r²SCAN+rVV10 predicts that Y<sub>3</sub>SbSe (Pnma) has a field gradient Vzz (Sb) of -11.1 ×10²¹ V/m², a field gradient's asymmetry (Sb) of 0.72, a quadrupole coupling size (Sb) of 146 MHz, a highest NQR line (Sb) of 40.4 MHz, a field gradient Vzz (Se) of -2.65 ×10²¹ V/m² and a field gradient's asymmetry (Se) of 0.83. r²SCAN+rVV10 predicts that CsNaIn2I8 (P-3) has a field gradient Vzz (Cs) of 0.23 ×10²¹ V/m², a field gradient's asymmetry (Cs) of 0.00, a quadrupole coupling size (Cs) of 0.019 MHz, a highest NQR line (Cs) of 0.004 MHz, a field gradient Vzz (Na) of -0.079 ×10²¹ V/m² and a field gradient's asymmetry (Na) of 0.00. DFT-r2SCAN gives Ca<sub>10</sub>V<sub>6</sub>O<sub>25</sub> (P-3) a field gradient Vzz (V) of 3.72 ×10²¹ V/m², a field gradient's asymmetry (V) of 0.35, a quadrupole coupling size (V) of 4.68 MHz and a highest NQR line (V) of 0.990 MHz. DFT-r2SCAN predicts that Ca<sub>3</sub>LaRhO<sub>6</sub> (R-3c) has a field gradient Vzz (Ca) of -2.80 ×10²¹ V/m², a field gradient's asymmetry (Ca) of 0.16, a quadrupole coupling size (Ca) of 2.76 MHz, a highest NQR line (Ca) of 0.591 MHz, a field gradient Vzz (La) of -36.5 ×10²¹ V/m² and a field gradient's asymmetry (La) of 0.00. DFT-r2SCAN predicts that Ca2Cu15Ga2 (R-3m) has a field gradient Vzz (Ca) of 0.77 ×10²¹ V/m², a field gradient's asymmetry (Ca) of 0.00, a quadrupole coupling size (Ca) of 0.761 MHz, a highest NQR line (Ca) of 0.163 MHz, a field gradient Vzz (Ga) of -2.26 ×10²¹ V/m² and a field gradient's asymmetry (Ga) of 0.00. r²SCAN+U gives cubic perovskite strontium ferrate(IV) a field gradient Vzz (Sr) of 0.00 ×10²¹ V/m², a field gradient Vzz (Fe) of 0.00 ×10²¹ V/m², a field gradient Vzz (O) of 12.8 ×10²¹ V/m², a field gradient's asymmetry (O) of 0.00, a quadrupole coupling size (O) of 7.90 MHz and a highest NQR line (O) of 2.37 MHz. DFT-r2SCAN gives Eu<sub>2</sub>Si (Pnma) a field gradient Vzz (Si) of 0.64 ×10²¹ V/m² and a field gradient's asymmetry (Si) of 0.20. r²SCAN+rVV10 predicts that (NH4)2Cd3(SO4)3(OH)2·2H2O (Cmc21) has a field gradient Vzz (N) of -0.31 ×10²¹ V/m², a field gradient's asymmetry (N) of 0.91, a quadrupole coupling size (N) of 0.154 MHz and a highest NQR line (N) of 0.150 MHz. DFT-r2SCAN gives calcium gallogermanate (C2) a field gradient Vzz (Ga) of -8.11 ×10²¹ V/m², a field gradient's asymmetry (Ga) of 0.48, a quadrupole coupling size (Ga) of 33.5 MHz and a highest NQR line (Ga) of 17.4 MHz. DFT-r2SCAN predicts that NiTeS (Pmn2<sub>1</sub>) has a field gradient Vzz (S) of 14.3 ×10²¹ V/m², a field gradient's asymmetry (S) of 0.13, a quadrupole coupling size (S) of 24.1 MHz and a highest NQR line (S) of 12.1 MHz. r²SCAN+U gives NaAlVCl6 (P-31c) a field gradient Vzz (Cl) of -10.0 ×10²¹ V/m², a field gradient's asymmetry (Cl) of 0.80, a quadrupole coupling size (Cl) of 19.8 MHz and a highest NQR line (Cl) of 10.9 MHz. r²SCAN+rVV10 predicts that C8H8Br2 (P21/c) has a field gradient Vzz (Br) of 69.6 ×10²¹ V/m², a field gradient's asymmetry (Br) of 0.06, a quadrupole coupling size (Br) of 520 MHz and a highest NQR line (Br) of 260 MHz. DFT-r2SCAN predicts that Ti<sub>4</sub>InPN<sub>2</sub> (P-6m2) has a field gradient Vzz (N) of -0.01 ×10²¹ V/m². r²SCAN+rVV10 predicts that C<sub>19</sub>H<sub>13</sub>ClO<sub>2</sub> (P2<sub>1</sub>) has a field gradient Vzz (Cl) of 34.3 ×10²¹ V/m², a field gradient's asymmetry (Cl) of 0.13, a quadrupole coupling size (Cl) of 67.8 MHz and a highest NQR line (Cl) of 34.0 MHz. DFT-r2SCAN gives Ba<sub>2</sub>Zn<sub>5</sub>Ga<sub>3</sub> (P-4m2) a field gradient Vzz (Ba) of 2.86 ×10²¹ V/m², a field gradient's asymmetry (Ba) of 0.65, a quadrupole coupling size (Ba) of 16.3 MHz and a highest NQR line (Ba) of 8.70 MHz. r²SCAN+U predicts that K2PuSnBr8 (P2/m) has a field gradient Vzz (K) of -1.34 ×10²¹ V/m², a field gradient's asymmetry (K) of 0.78, a quadrupole coupling size (K) of 1.95 MHz, a highest NQR line (K) of 1.07 MHz, a field gradient Vzz (Sn) of -10.3 ×10²¹ V/m² and a field gradient's asymmetry (Sn) of 0.22. DFT-r2SCAN predicts that Ba3CuGa2 (C2/c) has a field gradient Vzz (Cu) of -5.34 ×10²¹ V/m², a field gradient's asymmetry (Cu) of 0.06, a quadrupole coupling size (Cu) of 28.4 MHz, a highest NQR line (Cu) of 14.2 MHz, a field gradient Vzz (Ga) of -6.85 ×10²¹ V/m² and a field gradient's asymmetry (Ga) of 0.48. DFT-r2SCAN predicts that CsMo<sub>6</sub>Se<sub>7</sub> (R-3) has a field gradient Vzz (Cs) of 2.87 ×10²¹ V/m², a field gradient's asymmetry (Cs) of 0.00, a quadrupole coupling size (Cs) of 0.238 MHz and a highest NQR line (Cs) of 0.051 MHz. DFT-r2SCAN gives K3Na2LiPoO6 (Cc) a field gradient Vzz (Li) of 0.19 ×10²¹ V/m², a field gradient's asymmetry (Li) of 0.75, a quadrupole coupling size (Li) of 0.183 MHz, a highest NQR line (Li) of 0.100 MHz, a field gradient Vzz (Po) of -10.7 ×10²¹ V/m² and a field gradient's asymmetry (Po) of 0.58. r²SCAN+rVV10 gives KErSnI<sub>6</sub> (P312) a field gradient Vzz (I) of -19.9 ×10²¹ V/m², a field gradient's asymmetry (I) of 0.44, a quadrupole coupling size (I) of 331 MHz and a highest NQR line (I) of 95.9 MHz. DFT-r2SCAN predicts that BaCa<sub>3</sub>Ir (Pm-3m) has a field gradient Vzz (Ca) of -5.24 ×10²¹ V/m², a quadrupole coupling size (Ca) of 5.17 MHz and a highest NQR line (Ca) of 1.11 MHz. r²SCAN+rVV10 gives CaAu<sub>2</sub>Br<sub>8</sub> (I422) a field gradient Vzz (Ca) of 0.96 ×10²¹ V/m², a field gradient's asymmetry (Ca) of 0.00, a quadrupole coupling size (Ca) of 0.944 MHz, a highest NQR line (Ca) of 0.202 MHz, a field gradient Vzz (Br) of 58.7 ×10²¹ V/m² and a field gradient's asymmetry (Br) of 0.24. r²SCAN+rVV10 predicts that C<sub>13</sub>H<sub>11</sub>Cl<sub>2</sub>N (P-1) has a field gradient Vzz (N) of -9.03 ×10²¹ V/m², a field gradient's asymmetry (N) of 0.13, a quadrupole coupling size (N) of 4.46 MHz and a highest NQR line (N) of 3.49 MHz. DFT-r2SCAN gives TiRh2Zn (P4/mmm) a field gradient Vzz (Ti) of -0.96 ×10²¹ V/m², a field gradient's asymmetry (Ti) of 0.00, a quadrupole coupling size (Ti) of 5.73 MHz, a highest NQR line (Ti) of 1.23 MHz, a field gradient Vzz (Rh) of -7.35 ×10²¹ V/m² and a field gradient's asymmetry (Rh) of 0.40. r²SCAN+U predicts that Rb<sub>2</sub>NaMnO<sub>4</sub> (P2<sub>1</sub>/m) has a field gradient Vzz (Na) of 0.63 ×10²¹ V/m², a field gradient's asymmetry (Na) of 0.22, a quadrupole coupling size (Na) of 1.59 MHz, a highest NQR line (Na) of 0.801 MHz, a field gradient Vzz (Mn) of 0.39 ×10²¹ V/m² and a field gradient's asymmetry (Mn) of 0.93. DFT-r2SCAN predicts that Hf<sub>2</sub>PdCu<sub>3</sub>Al<sub>2</sub> (P3m1) has a field gradient Vzz (Pd) of -2.89 ×10²¹ V/m², a field gradient's asymmetry (Pd) of 0.00, a quadrupole coupling size (Pd) of 46.1 MHz and a highest NQR line (Pd) of 13.8 MHz. r²SCAN+rVV10 gives tetragonal Tl2HgSnTe4 (I-42m, No. 121) a field gradient Vzz (Tl) of -4.91 ×10²¹ V/m², a field gradient Vzz (Sn) of 0.83 ×10²¹ V/m², a field gradient's asymmetry (Sn) of 0.00, a field gradient Vzz (Te) of 37.7 ×10²¹ V/m² and a field gradient's asymmetry (Te) of 0.85. DFT-r2SCAN predicts that CaCuAgSi<sub>2</sub> (I-4m2) has a field gradient Vzz (Ca) of 0.74 ×10²¹ V/m², a field gradient's asymmetry (Ca) of 0.00, a quadrupole coupling size (Ca) of 0.732 MHz, a highest NQR line (Ca) of 0.157 MHz, a field gradient Vzz (Cu) of -0.48 ×10²¹ V/m² and a field gradient's asymmetry (Cu) of 0.00. DFT-r2SCAN predicts that Mg<sub>5</sub>InSn<sub>4</sub> (P4/mmm) has a field gradient Vzz (In) of 1.33 ×10²¹ V/m², a field gradient's asymmetry (In) of 0.00, a quadrupole coupling size (In) of 24.9 MHz and a highest NQR line (In) of 4.14 MHz. DFT-r2SCAN predicts that CuAgAl (C2/m) has a field gradient Vzz (Al) of -0.57 ×10²¹ V/m², a field gradient's asymmetry (Al) of 0.72, a quadrupole coupling size (Al) of 2.01 MHz and a highest NQR line (Al) of 0.558 MHz. DFT-r2SCAN gives hafnium tin carbide MAX phase a field gradient Vzz (Hf) of 9.39 ×10²¹ V/m², a field gradient's asymmetry (Hf) of 0.00, a quadrupole coupling size (Hf) of 765 MHz, a highest NQR line (Hf) of 164 MHz, a field gradient Vzz (Sn) of -28.4 ×10²¹ V/m² and a field gradient's asymmetry (Sn) of 0.00. DFT-r2SCAN gives Ca<sub>2</sub>MgIn<sub>2</sub> (C2/m) a field gradient Vzz (Mg) of 0.92 ×10²¹ V/m², a field gradient's asymmetry (Mg) of 0.60, a quadrupole coupling size (Mg) of 4.45 MHz and a highest NQR line (Mg) of 1.26 MHz.